r2SCAN+rVV10 run on non-crystalline Si–Y–O (25.8 at.% Si, 9.1 at.% Y and 65.2 at.% O) (remark: a learned potential made the glass) finished: mean Z*_O = -1.77 e, mean Z*_Si = 3.23 e, mean Z*_Y = 3.52 e